DFT results

## NaSb in P21/c
r2SCAN + spin-orbit coupling results
remark: The undoped crystal's own electrons and holes change the coefficient by 10 μV/K or more up to 10¹⁸ per cm³ at 600 K and up to 10¹⁹ at 900 K, and the second set's often at heavier doping and lower temperature too. Those values, of which some even have their sign reversed, hang on the gap, and on giving electrons and holes the same relaxation time. r2SCAN usually makes a gap too narrow. HSE06 gives these bands a gap of 0.89 eV
undoped Seebeck coefficient (best conducting, 600 K): -199 μV/K
undoped Seebeck coefficient (best conducting, 900 K): -230 μV/K
undoped Seebeck coefficient (second, 600 K): -261 μV/K
undoped Seebeck coefficient (second, 900 K): -75 μV/K
undoped Seebeck coefficient (third, 600 K): -254 μV/K
undoped Seebeck coefficient (third, 900 K): -193 μV/K

## Ag4Sb2Sr in R-3m
HSE06 + spin-orbit coupling results
undoped Seebeck coefficient (a, 600 K): -2 μV/K
undoped Seebeck coefficient (a, 900 K): -1 μV/K
undoped Seebeck coefficient (c, 300 K): -43 μV/K
undoped Seebeck coefficient (c, 600 K): -80 μV/K
undoped Seebeck coefficient (c, 900 K): -107 μV/K

## BiRuSe in P21/c
HSE06 + spin-orbit coupling results
undoped Seebeck coefficient (600 K): 8 μV/K
undoped Seebeck coefficient (900 K): -52 μV/K

## TmP5 (thulium pentaphosphide) in P21/m
HSE06 results
undoped Seebeck coefficient (600 K): -198 μV/K
undoped Seebeck coefficient (900 K): -188 μV/K

## defect chalcopyrite mercury gallium selenide in I-4
r2SCAN + spin-orbit coupling results
undoped Seebeck coefficient (a, 900 K): -594 μV/K
undoped Seebeck coefficient (c, 900 K): -482 μV/K

## Ag2HgSe2SnTe2 in Fmm2
r2SCAN + spin-orbit coupling results
remark: The undoped crystal's own electrons and holes change the coefficient by 10 μV/K or more up to 10¹⁹ per cm³ at 300 K, up to 10²⁰ at 600 K and up to 10²⁰ at 900 K, and the second set's often at heavier doping and lower temperature too. Those values, of which some even have their sign reversed, hang on the overlap, and on giving electrons and holes the same relaxation time. r2SCAN can close a real gap. HSE06 gives these bands a gap of 0.12 eV
undoped Seebeck coefficient (a, 300 K): 30 μV/K
undoped Seebeck coefficient (a, 600 K): 29 μV/K
undoped Seebeck coefficient (a, 900 K): 30 μV/K
undoped Seebeck coefficient (b, 300 K): -106 μV/K
undoped Seebeck coefficient (b, 600 K): -133 μV/K
undoped Seebeck coefficient (b, 900 K): -137 μV/K

## AlB2-type magnesium diboride
HSE06 + spin-orbit coupling results
undoped Seebeck coefficient (300 K): 3 μV/K
undoped Seebeck coefficient (600 K): 5 μV/K
undoped Seebeck coefficient (900 K): 8 μV/K

## 2H-WSe2 in P63/mmc
HSE06 + spin-orbit coupling results
undoped Seebeck coefficient (a, 900 K): -21 μV/K
undoped Seebeck coefficient (c, 900 K): -388 μV/K

## BaBi4O12Sr3 in P1
r2SCAN + spin-orbit coupling results
remark: The undoped crystal's own electrons and holes change the coefficient by 10 μV/K or more up to 10¹⁸ per cm³ at 600 K and up to 10¹⁹ at 900 K, and the second set's often at heavier doping and lower temperature too. Those values, of which some even have their sign reversed, hang on the gap, and on giving electrons and holes the same relaxation time. r2SCAN usually makes a gap too narrow. HSE06 gives these bands a gap of 0.96 eV
undoped Seebeck coefficient (300 K): -378 μV/K
undoped Seebeck coefficient (600 K): -184 μV/K
undoped Seebeck coefficient (900 K): -140 μV/K

## LaMgCuP2 in P3m1
HSE06 + spin-orbit coupling results
undoped Seebeck coefficient (600 K): 49 μV/K
undoped Seebeck coefficient (900 K): 27 μV/K

## GeSe3TeZr in Cmc21
r2SCAN + spin-orbit coupling results
remark: The undoped crystal's own electrons and holes change the coefficient by 10 μV/K or more up to 10¹⁸ per cm³ at 600 K and up to 10¹⁹ at 900 K, and the second set's often at heavier doping and lower temperature too. Those values hang on the gap, and on giving electrons and holes the same relaxation time. r2SCAN usually makes a gap too narrow. HSE06 gives these bands a gap of 0.86 eV
undoped Seebeck coefficient (c, 300 K): 281 μV/K
undoped Seebeck coefficient (c, 600 K): 162 μV/K
undoped Seebeck coefficient (c, 900 K): 130 μV/K

## As3CuSn2 in Cc
r2SCAN + spin-orbit coupling results
remark: The undoped crystal's own electrons and holes change the coefficient by 10 μV/K or more up to 10¹⁹ per cm³ at 300 K, up to 10²⁰ at 600 K and up to 10²⁰ at 900 K, and the second set's often at heavier doping and lower temperature too. Those values, of which some even have their sign reversed, hang on the overlap, and on giving electrons and holes the same relaxation time. r2SCAN can close a real gap
undoped Seebeck coefficient (best conducting, 300 K): 5 μV/K
undoped Seebeck coefficient (best conducting, 600 K): -14 μV/K
undoped Seebeck coefficient (best conducting, 900 K): -22 μV/K
undoped Seebeck coefficient (second, 300 K): -157 μV/K
undoped Seebeck coefficient (second, 600 K): -142 μV/K
undoped Seebeck coefficient (second, 900 K): -116 μV/K

## CdO4Zn3 in P3m1
HSE06 + spin-orbit coupling results
undoped Seebeck coefficient (a, 900 K): -714 μV/K
undoped Seebeck coefficient (c, 900 K): -958 μV/K

## Ag3SSe3V in R3m
r2SCAN + spin-orbit coupling results
remark: The undoped crystal's own electrons and holes change the coefficient by 10 μV/K or more up to 10¹⁸ per cm³ at 600 K and up to 10¹⁹ at 900 K, and the second set's often at heavier doping and lower temperature too. Those values hang on the gap, and on giving electrons and holes the same relaxation time. r2SCAN usually makes a gap too narrow. HSE06 gives these bands a gap of 1.53 eV
undoped Seebeck coefficient (600 K): 538 μV/K
undoped Seebeck coefficient (900 K): 400 μV/K

## B2 AlIr
r2SCAN + spin-orbit coupling results
remark: The undoped crystal's own electrons and holes change the coefficient by 10 μV/K or more up to 10²¹ per cm³ at 300 K, up to 10²¹ at 600 K and up to 10²¹ at 900 K, and the second set's often at heavier doping and lower temperature too. Those values, of which some even have their sign reversed, hang on the overlap, and on giving electrons and holes the same relaxation time. HSE06 gives these bands no gap
undoped Seebeck coefficient (300 K): -3 μV/K
undoped Seebeck coefficient (600 K): -6 μV/K
undoped Seebeck coefficient (900 K): -10 μV/K

## BaCdFSb in P4/nmm
r2SCAN + spin-orbit coupling results
remark: The undoped crystal's own electrons and holes change the coefficient by 10 μV/K or more up to 10¹⁹ per cm³ at 600 K and up to 10¹⁹ at 900 K, and the second set's often at heavier doping and lower temperature too. Those values, of which some even have their sign reversed, hang on the gap, and on giving electrons and holes the same relaxation time. r2SCAN usually makes a gap too narrow. HSE06 gives these bands a gap of 0.65 eV
undoped Seebeck coefficient (300 K): -234 μV/K
undoped Seebeck coefficient (600 K): -162 μV/K
undoped Seebeck coefficient (900 K): -124 μV/K

## Mg3N3W in Cmcm
r2SCAN + spin-orbit coupling results
remark: The undoped crystal's own electrons and holes change the coefficient by 10 μV/K or more up to 10²⁰ per cm³ at 300 K, up to 10²⁰ at 600 K and up to 10²¹ at 900 K, and the second set's often at heavier doping and lower temperature too. Those values, of which some even have their sign reversed, hang on the overlap, and on giving electrons and holes the same relaxation time. r2SCAN can close a real gap
undoped Seebeck coefficient (300 K): 2 μV/K
undoped Seebeck coefficient (600 K): -3 μV/K
undoped Seebeck coefficient (900 K): -5 μV/K

## GeScSe3 in Cmc21
HSE06 + spin-orbit coupling results
undoped Seebeck coefficient (c, 300 K): 2 μV/K
undoped Seebeck coefficient (c, 600 K): 2 μV/K
undoped Seebeck coefficient (c, 900 K): 1 μV/K

## TiS2 (titanium disulfide) in P63mc
HSE06 + spin-orbit coupling results
undoped Seebeck coefficient (600 K): 204 μV/K
undoped Seebeck coefficient (900 K): 127 μV/K

## Hf2Pd4Sb4Zr in I-42m
HSE06 + spin-orbit coupling results
undoped Seebeck coefficient (a, 600 K): 106 μV/K
undoped Seebeck coefficient (a, 900 K): 65 μV/K
undoped Seebeck coefficient (c, 600 K): -118 μV/K
undoped Seebeck coefficient (c, 900 K): -107 μV/K

## Sb2O5 (antimony pentoxide) in C2/c
r2SCAN + spin-orbit coupling results
remark: The undoped crystal's own electrons and holes change the coefficient by 10 μV/K or more up to 10¹⁸ per cm³ at 900 K, and the second set's often at heavier doping and lower temperature too. Those values hang on the gap, and on giving electrons and holes the same relaxation time. r2SCAN usually makes a gap too narrow. HSE06 gives these bands a gap of 2.34 eV
undoped Seebeck coefficient (best conducting, 900 K): -700 μV/K
undoped Seebeck coefficient (second, 900 K): -689 μV/K
undoped Seebeck coefficient (third, 900 K): -653 μV/K

## Ag2CaGeSe4 in I222
HSE06 + spin-orbit coupling results
undoped Seebeck coefficient (c, 300 K): 117 μV/K
undoped Seebeck coefficient (c, 600 K): 122 μV/K
undoped Seebeck coefficient (c, 900 K): 121 μV/K

## ScSe2 in C2/m
r2SCAN + spin-orbit coupling results
remark: The undoped crystal's own electrons and holes change the coefficient by 10 μV/K or more up to 10¹⁹ per cm³ at 600 K and up to 10¹⁹ at 900 K, and the second set's often at heavier doping and lower temperature too. Those values hang on the gap, and on giving electrons and holes the same relaxation time. r2SCAN usually makes a gap too narrow. HSE06 gives these bands a gap of 0.87 eV
undoped Seebeck coefficient (best conducting, 300 K): 342 μV/K
undoped Seebeck coefficient (best conducting, 600 K): 219 μV/K
undoped Seebeck coefficient (best conducting, 900 K): -117 μV/K
undoped Seebeck coefficient (second, 300 K): -165 μV/K
undoped Seebeck coefficient (second, 600 K): -127 μV/K
undoped Seebeck coefficient (second, 900 K): 165 μV/K

## guanajuatite (bismuth selenide)
r2SCAN + spin-orbit coupling results
remark: The undoped crystal's own electrons and holes change the coefficient by 10 μV/K or more up to 10¹⁸ per cm³ at 600 K and up to 10¹⁹ at 900 K, and the second set's often at heavier doping and lower temperature too. Those values, of which some even have their sign reversed, hang on the gap, and on giving electrons and holes the same relaxation time. r2SCAN usually makes a gap too narrow. HSE06 gives these bands a gap of 0.99 eV
undoped Seebeck coefficient (a, 600 K): -505 μV/K
undoped Seebeck coefficient (a, 900 K): -318 μV/K
undoped Seebeck coefficient (b, 600 K): -208 μV/K
undoped Seebeck coefficient (b, 900 K): -160 μV/K
undoped Seebeck coefficient (c, 600 K): -205 μV/K
undoped Seebeck coefficient (c, 900 K): -140 μV/K